In3Li3Ni4SnZr4 (No. 160) / HSE06 / total spin moment per formula unit 0.00 μB
Dy3Se2Te (No. 164) / r²SCAN+rVV10 (remark: 4f moments left out) / total spin moment per formula unit 0.00 μB
KLi6AsS2 (R-3m) / r²SCAN / total spin moment per formula unit 0.00 μB
MoN4Y2 (No. 14) / r²SCAN / total spin moment per formula unit 0.00 μB